Calculated properties

We ran DFT (r2SCAN) on Zr6PdIn (space group Pm-3) and found that its net magnetic moment is 0.1 μB per atom.